First-principles data

crystal & space group & system & method & result \\
\hline
Fe22MgB6 & Fm-3m & - & DFT (r2SCAN) & E_form -0.1 eV atom⁻¹ \\
CdBaAsI & R-3m & - & r2SCAN+rVV10 & me* in the ab plane 0.11 m₀ \\
TbCsSiS4 & P2_12_12_1 & at T = 300 K & r2SCAN+rVV10 & percentage ratio of third-order to harmonic forces under classical thermal sampling 17; percent 4-phonon contribution to τ⁻¹ of heat-carrying phonons 9; percentage contribution of tunneling to thermal conductivity 9 \\
Ga2Be4Ge3SiN10 & P2 & - & r2SCANh & calculated electronic band gap 3.7 eV \\